Calculated properties

formula & symmetry & method & result \\
\hline
monoclinic PtTiSe$_{2}$Te$_{2}$ & Cm, No. 8 & LDA & unit cell volume (Z = 2) 272.3 Å³ \\
orthorhombic SnAlBa$_{2}$Se$_{5}$ & Cmc2$_{1}$, No. 36 & r2SCAN+rVV10 & unit cell volume (Z = 4) 1041 Å³ \\